Simulation summary

Calculations on rhombohedral FrCrTe2 (R3m, No. 160) with r²SCAN+rVV10 yield a modulus of the Cr atomic spin moment with SO coupling of 3.27 μ_B and a modulus of the Te atomic spin moment with SO coupling of 0.16 μ_B.
Calculations on trigonal AgZnCrF6 (P-31c, No. 163) with r²SCAN+U and HSE06 yield a highest polar LO phonon frequency of 592 cm⁻¹.
Calculations on the random-alloy phase of GdCr0.25Ti0.75O3 (Pnma, No. 62) with r²SCAN+U yield a ΔE_mix of 3.4 meV atom⁻¹, an interaction parameter of mixing Ω_mix of 0.092 eV per shared site, a net spin magnetization of 1.10 μ_B/atom, a crystallographic density D_x of 7.21 g/cm^3 and a volume in excess of the Vegard's law prediction of 0.1 %.
With r2SCAN, we obtain for tetragonal Au2Ga2Bi (I4/mmm, No. 139) a free-carrier plasma energy without interband screening of 7.27 eV, a smallest eigenvalue of the unscreened plasma frequency tensor of 6.11 eV, a lowest volume plasmon energy E_p of 11.76 eV, a −ε′/ε″ (633 nm) of 0.76, a solar energy absorption of an opaque layer of 24 % and a visible transmittance T_vis at a film thickness of 10 nm of 16 %.
With rVV10, we obtain for a two-dimensional structure of monoclinic Hf5S5Se3Te2 (Cm, No. 8) (1L) a cleaving energy of 0.36 J m-2.
Calculations on Cr(110) on TiAl-ended Ti3AlN(001) (antiperovskite structure) with r²SCAN+rVV10 yield a work of separation of 3.53 J m-2, a W_ad (capped at 2γ_metal) of 3.53 J m-2, a contact angle θ of 83 deg and an equilibrium interfacial distance d_0 of 2.27 Å.
Calculations on orthorhombic K3GaH6 (Cmc2_1, No. 36) with r²SCAN shifted to the HSE06 gap yield an index of refraction along a at a wavelength of 589 nm of 1.69, a refractive index for 589 nm light polarised parallel to the b-axis of 1.69 and a n_c(589 nm) of 1.68.
Calculations on monoclinic Rh2AuAl8 (C2/m, No. 12) with r2SCAN yield a DOS(E_F) of 0.18 per eV per atom.
With HSE06, we obtain for monoclinic LiScTaCoCu2Al3 (Pm, No. 6) a theoretical band gap E_g of 0.00 eV.
Calculations on Nb on Ag's site in Ag3NbS4 (P-43m) with HSE06 yield a donor level (+/0) above E_v of 0.81 eV, a donor level (+/0) below E_c of 1.75 eV, an acceptor level (0/-) above E_v of 2.29 eV and an acceptor level (0/-) below E_c of 0.27 eV.
Calculations on the (010) surface plane of monoclinic In2V2O7 (Cm, No. 8) (In-terminated, with 2 O beneath) with r²SCAN+U yield a mean of the two principal surface stresses (tension positive) of -1.1 N/m.
Calculations on tetragonal LuTaO4 (I4_1/a, No. 88) with r2SCAN yield a mean Bader atomic volume of lutetium of 11.3 Å^3, a mean Bader atomic volume of tantalum of 9.7 Å^3 and a mean Bader atomic volume of oxygen of 12.5 Å^3.
Calculations on orthorhombic MnAlSi (F222, No. 22) with r²SCAN+rVV10 yield a largest local moment of 1.57 μ_B, a magnetization of 0.00 T and an energy gain of the FM state over the most stable alternative spin configuration of -256.6 meV per magnetic atom.
With r²SCAN+rVV10, we obtain for monoclinic Hf2TiSe6 (C2/m, No. 12) a shear elastic modulus of 18.0 GPa, a modulus of elasticity of 46.0 GPa, a Poisson ratio of 0.28, a crystallographic density D_x of 6.52 g/cm^3, a bulk modulus −V(∂P/∂V) of 27.7 GPa and a universal anisotropy index A^U of 10.
With PBEsol, we obtain for cubic Re3Co (Pm-3n, No. 223) a cell volume per atom of 13.5 Å^3/atom.
Calculations on tetragonal PtCuAgZn (P4mm, No. 99) with rSCAN yield a theoretical band gap E_g of 0.00 eV.